{"compound": "gamma-indium(II) selenide", "method": "vdW-DF3-opt2", "volume of the conventional unit cell (hexagonal axes) [Å³]": 354.2, "number of atoms in the cell": 12, "volume per atom [Å³]": 29.52}
{"compound": "Hf₂Zr₅N₇", "space_group": "R3̄m, #166", "method": "PBE", "volume of the conventional unit cell (hexagonal axes, Z = 3) [Å³]": 504.1}
{"compound": "Na3AlP2", "space_group": "Ibam", "method": "PBEsol", "cell volume (24 atoms) [Å³]": 532.9}
{"compound": "YCuIn₃", "space_group": "Fmm2, #42", "method": "PET-MAD-S 1.6 (machine-learned potential)", "volume of the conventional unit cell (20 atoms) [Å³]": 451.0}
{"compound": "CrIr₃", "space_group": "P2/m, #10", "method": "HSE06", "remark": "not the ground state", "cell volume [Å³]": 55.65, "number of atoms in the cell": 4}
{"compound": "La₃PS₂", "space_group": "Immm, #71", "method": "SevenNet-l3i5 (machine-learned potential)", "cell volume V [Å³]": 314.7, "number of atoms in the cell": 12, "volume per atom [Å³]": 26.22}
{"compound": "HgInSbTe", "space_group": "Cmmm, #65", "method": "r²SCAN+rVV10", "conventional cell volume [Å³]": 588.6, "number of formula units Z": 4, "volume per atom [Å³]": 36.79}
{"compound": "NaCaScF6", "space_group": "P3", "method": "LDA", "volume of the unit cell [Å³]": 94.78, "number of atoms in the cell": 9}